## Nb₃PoAt₇ in P3m1
r²SCAN+rVV10 results
Nb–Po nearest-neighbor distance: 2.80 Å
Nb–At nearest-neighbor distance: 2.84 Å